Simulation summary

MoWN [P4/nmm] by vdW-DF2 -> unit cell volume (Z = 2) 77.66 Å³
Si4SSe7 [C2] by DFT (PBE) -> unit cell volume 646.9 Å³, number of formula units Z 2